{"compound": "GaZr2Te4", "space_group": "C2/m, #12", "method": "r2SCAN+rVV10", "plasma frequency ωp [eV]": 2.83, "RMS Fermi velocity [×10⁵ m/s]": 4.93, "resistivity–mean free path product (ρλ) [×10⁻¹⁶ Ω m²]": 31.0, "minimum plasma frequency [eV]": 1.91, "plasma frequency along the direction where it is highest [eV]": 3.26, "resistivity × MFP along the best axis [×10⁻¹⁶ Ω m²]": 23.2}
{"compound": "Ca2CeN2", "space_group": "R-3m, #166", "method": "r2SCAN+rVV10", "plasma frequency ωp [eV]": 2.48, "RMS Fermi velocity [×10⁵ m/s]": 2.93, "resistivity–mean free path product (ρλ) [×10⁻¹⁶ Ω m²]": 27.4, "minimum plasma frequency [eV]": 0.83, "plasma frequency along the direction where it is highest [eV]": 2.97, "resistivity × MFP along the best axis [×10⁻¹⁶ Ω m²]": 19.4}
{"compound": "Ba5Au2Ga", "space_group": "I4/mcm, #140", "method": "DFT (r2SCAN)", "plasma frequency ωp [eV]": 1.62, "RMS Fermi velocity [×10⁵ m/s]": 2.23, "resistivity–mean free path product (ρλ) [×10⁻¹⁶ Ω m²]": 45.8, "minimum plasma frequency [eV]": 1.33, "plasma frequency along the direction where it is highest [eV]": 1.74, "resistivity × MFP along the best axis [×10⁻¹⁶ Ω m²]": 41.4}
{"compound": "CaAl", "space_group": "I4/mmm", "method": "DFT (r2SCAN)", "plasma frequency ωp [eV]": 3.51, "RMS Fermi velocity [×10⁵ m/s]": 4.81, "resistivity–mean free path product (ρλ) [×10⁻¹⁶ Ω m²]": 20.1, "minimum plasma frequency [eV]": 3.03, "plasma frequency along the direction where it is highest [eV]": 4.30, "resistivity × MFP along the best axis [×10⁻¹⁶ Ω m²]": 13.7}
{"compound": "Co2PS3", "space_group": "P21, #4", "method": "DFT (r2SCAN)", "plasma frequency ωp [eV]": 1.54, "RMS Fermi velocity [×10⁵ m/s]": 2.35, "resistivity–mean free path product (ρλ) [×10⁻¹⁶ Ω m²]": 55.8, "minimum plasma frequency [eV]": 0.96, "plasma frequency along the direction where it is highest [eV]": 1.80, "resistivity × MFP along the best axis [×10⁻¹⁶ Ω m²]": 42.8}
{"compound": "TiPd5Ag2", "space_group": "I4/mmm", "method": "DFT (r2SCAN)", "plasma frequency ωp [eV]": 3.09, "RMS Fermi velocity [×10⁵ m/s]": 3.69, "resistivity–mean free path product (ρλ) [×10⁻¹⁶ Ω m²]": 25.1, "minimum plasma frequency [eV]": 2.83, "plasma frequency along the direction where it is highest [eV]": 3.54, "resistivity × MFP along the best axis [×10⁻¹⁶ Ω m²]": 21.4}
{"compound": "Sc4InC2S", "space_group": "P-6m2, #187", "method": "DFT (r2SCAN)", "plasma frequency ωp [eV]": 3.12, "RMS Fermi velocity [×10⁵ m/s]": 5.88, "resistivity–mean free path product (ρλ) [×10⁻¹⁶ Ω m²]": 42.1, "minimum plasma frequency [eV]": 0.17, "plasma frequency along the direction where it is highest [eV]": 3.82, "resistivity × MFP along the best axis [×10⁻¹⁶ Ω m²]": 28.1}
{"compound": "Y4Pt3Zn", "space_group": "Imm2", "method": "DFT (r2SCAN)", "plasma frequency ωp [eV]": 3.00, "RMS Fermi velocity [×10⁵ m/s]": 3.48, "resistivity–mean free path product (ρλ) [×10⁻¹⁶ Ω m²]": 20.7, "minimum plasma frequency [eV]": 2.05, "plasma frequency along the direction where it is highest [eV]": 3.41, "resistivity × MFP along the best axis [×10⁻¹⁶ Ω m²]": 16.2}
{"compound": "Y3NiAl", "space_group": "Pnma", "method": "DFT (r2SCAN)", "plasma frequency ωp [eV]": 2.57, "RMS Fermi velocity [×10⁵ m/s]": 2.78, "resistivity–mean free path product (ρλ) [×10⁻¹⁶ Ω m²]": 21.9, "minimum plasma frequency [eV]": 1.78, "plasma frequency along the direction where it is highest [eV]": 3.59, "resistivity × MFP along the best axis [×10⁻¹⁶ Ω m²]": 11.7}
{"compound": "NiIrGa", "space_group": "C2/m", "method": "DFT (r2SCAN)", "plasma frequency ωp [eV]": 4.62, "RMS Fermi velocity [×10⁵ m/s]": 4.99, "resistivity–mean free path product (ρλ) [×10⁻¹⁶ Ω m²]": 13.2, "minimum plasma frequency [eV]": 3.79, "plasma frequency along the direction where it is highest [eV]": 5.22, "resistivity × MFP along the best axis [×10⁻¹⁶ Ω m²]": 11.3}
{"compound": "BaSrLa2Ir", "space_group": "P4/mmm, #123", "method": "DFT (r2SCAN)", "plasma frequency ωp [eV]": 2.50, "RMS Fermi velocity [×10⁵ m/s]": 3.46, "resistivity–mean free path product (ρλ) [×10⁻¹⁶ Ω m²]": 28.8, "minimum plasma frequency [eV]": 2.29, "plasma frequency along the direction where it is highest [eV]": 2.60, "resistivity × MFP along the best axis [×10⁻¹⁶ Ω m²]": 27.3}
{"compound": "Y2Ni4RhSi3", "space_group": "P-4m2, #115", "method": "DFT (r2SCAN)", "plasma frequency ωp [eV]": 4.29, "RMS Fermi velocity [×10⁵ m/s]": 3.73, "resistivity–mean free path product (ρλ) [×10⁻¹⁶ Ω m²]": 10.5, "minimum plasma frequency [eV]": 2.65, "plasma frequency along the direction where it is highest [eV]": 4.91, "resistivity × MFP along the best axis [×10⁻¹⁶ Ω m²]": 8.29}
{"compound": "La4RhAu3", "space_group": "Pmm2, #25", "method": "DFT (r2SCAN)", "plasma frequency ωp [eV]": 3.65, "RMS Fermi velocity [×10⁵ m/s]": 4.44, "resistivity–mean free path product (ρλ) [×10⁻¹⁶ Ω m²]": 17.3, "minimum plasma frequency [eV]": 2.70, "plasma frequency along the direction where it is highest [eV]": 4.12, "resistivity × MFP along the best axis [×10⁻¹⁶ Ω m²]": 13.6}
{"compound": "RhPdZnSn", "space_group": "I-4m2, #119", "method": "DFT (r2SCAN)", "plasma frequency ωp [eV]": 6.43, "RMS Fermi velocity [×10⁵ m/s]": 8.08, "resistivity–mean free path product (ρλ) [×10⁻¹⁶ Ω m²]": 10.8, "minimum plasma frequency [eV]": 5.42, "plasma frequency along the direction where it is highest [eV]": 8.08, "resistivity × MFP along the best axis [×10⁻¹⁶ Ω m²]": 7.28}
{"compound": "YSb4Te7", "space_group": "P-3m1, #164", "method": "r2SCAN+rVV10", "plasma frequency ωp [eV]": 2.19, "RMS Fermi velocity [×10⁵ m/s]": 3.84, "resistivity–mean free path product (ρλ) [×10⁻¹⁶ Ω m²]": 42.5, "minimum plasma frequency [eV]": 1.32, "plasma frequency along the direction where it is highest [eV]": 2.52, "resistivity × MFP along the best axis [×10⁻¹⁶ Ω m²]": 33.1}
{"compound": "Hf5Zr5Sb6", "space_group": "Amm2, #38", "method": "DFT (r2SCAN)", "plasma frequency ωp [eV]": 2.46, "RMS Fermi velocity [×10⁵ m/s]": 2.75, "resistivity–mean free path product (ρλ) [×10⁻¹⁶ Ω m²]": 25.3, "minimum plasma frequency [eV]": 2.05, "plasma frequency along the direction where it is highest [eV]": 3.09, "resistivity × MFP along the best axis [×10⁻¹⁶ Ω m²]": 17.7}